Computed values

ZrAu2Al (P63/mmc) was studied in GGA-PBEsol, where its bulk modulus B equals 153 GPa.

Bi2InSe4 (R-3m) was studied in PBEsol+SOC, where its superconducting energy gap equals 3.6 meV, its relative width of the superconducting gap distribution equals 20 %, its London length λL equals 110 nm, its coherence length equals 6.2 nm, its Sommerfeld constant γ including the electron-phonon factor (1 + λ) equals 47 mJ/(K² mol of formula units) and its spin-summed Fermi-level DOS equals 0.80 per eV per atom.

K2CoS2 (Ibam) was studied in r²SCAN+rVV10 and HSE06, where its high-frequency dielectric constant ε∞ equals 3.77, its vibrational part of the static dielectric constant equals 3.11, its RI equals 1.94, its Δn equals 0.251, its reflectance in the transparent region below the gap equals 0.103 and its electronic dipole polarizability equals 14.4 Å³ per formula unit.

Within r²SCAN, YMgPt4Al2 (R-3m) is found to have a bulk modulus B of 138 GPa.

VMo8 (I4/mmm) was studied in LDA (VWN), where its density of states within about 0.2 eV of the Fermi energy equals 0.568 states/eV per atom.

Within r²SCAN, Ba4CaTe5 (I4/mmm) is found to have a min. optical phonon freq. at Γ (imag. as negative) of 26.99 1/cm.

Within GGA-PBEsol, a TiTa2C3(010) slab (Immm) is found to have a work function φ of 3.67 eV.

Within PBEsol+DMFT, FeGe4O4 (Ibam) is found to have a largest paramagnetic-state d-shell local moment at long times of 0.168 Bohr magnetons and a maximum equal-time d-shell moment of 1.578 Bohr magnetons.

double perovskite Cs2AgInBr6 (Fm-3m) was studied in r²SCAN+rVV10, where its highest Br NQR frequency equals 116 MHz.

Within r²SCAN, a self-trapped hole (STH) in ilmenite LiNbO3 is found to have an EST of 0.77 eV, a height of the level above the top of the valence band of 2.18 eV, a lattice distortion energy of 1.41 eV and a hopping barrier of 0.23 eV.

Nb2SiC (P63/mmc) was studied in r²SCAN, where its crystal density equals 6.74 g/cc, its formation energy with respect to competing phases equals 65 meV per atom, its cohesive energy per atom equals 6.90 eV per atom and its density of states at the Fermi energy equals 0.30 per eV per atom.

Ti2Ni3Ge (P63/mmc) was studied in r²SCAN, where its E_f equals -0.52 eV per atom.

HgZnAs4 (P41) was studied in r²SCAN+rVV10, where its bulk modulus B equals 58 GPa.

K3CeCr2O8 (Cm) was studied in r²SCAN+U, where its convex hull distance ΔE_hull equals 102 meV per atom and its crystal density equals 3.53 g/cc.

Zr3Si3N8 (R3) was studied in GLLB-SC, where its calculated direct band gap equals 4.543 eV.

The (010) surface of SnB2S4 (P21/c) (ending in S over B, from the bulk band edges) was studied in r²SCAN, where its E_vac − E_CBM equals 3.71 eV.

a rhombohedral GeSb2Te4(0001)/rhombohedral TlBiS2(0001) stack was studied in r²SCAN+rVV10, where its separation work equals 0.255 J/m^2, its minimum atom–atom distance between film and substrate equals 3.62 Å and its potential step due to the interface dipole equals 0.0391 eV.

B hopping between interstitial positions in AlAs (charge state -1) was studied in r²SCAN, where its three-dimensional diffusion barrier equals 0.43 eV.

Within GGA-PBEsol, ZnCdSi2Ge2O10 (C2) is found to have a volume per atom of 10.8 Å³/atom.

Within r²SCAN, TiNiCuIn (F-43m) is found to have a λ at the reflectance dip of 610 nm and a R at the reflectance dip of 42 %.

BaCu2GaS4 (I-42m) was studied in GGA-PBEsol, where its density of states within about 0.2 eV of the Fermi energy equals 0.454 states/eV per atom, its VRH shear modulus G equals 23.17 GPa, its Hill-averaged Young's modulus equals 62.29 GPa, its second-order elastic constant C11 equals 116.2 GPa, its second-order elastic constant C12 equals 75.07 GPa and its second-order elastic constant C13 equals 48.71 GPa.

Sr4Ca3Mg (P4/mmm) was studied in r²SCAN, where its minimum Sr–Mg interatomic distance equals 3.62 Å and its minimum Sr–Ca interatomic distance equals 4.11 Å.

Within dielectric-dependent PBE0, amorphous Zr0.8Hf0.2O1.22N0.52 on Ge (remark: a learned potential made the glass; this method failed its lab check) is found to have a calculated insulator band gap of 3.989 eV.

Within r²SCAN, LaPd3Ga4 (P4/mmm) is found to have a (ρλ)_max (worst transport axis) of 21.8 ×10⁻¹⁶ Ω m².